First-principles data

| Compound | Space group | Method | Refractive index extrapolated to infinite wavelength | Electronic part of the relative permittivity (εel) | n(589 nm) | Long-wavelength Δn | Δn(589 nm) | Abbe number |
|---|---|---|---|---|---|---|---|---|
| Pb2(IO3)(PO4) | P21/c | r2SCAN shifted to the HSE06 gap | 2.04 | 4.14 | 2.09 | 0.068 | 0.074 | 29 |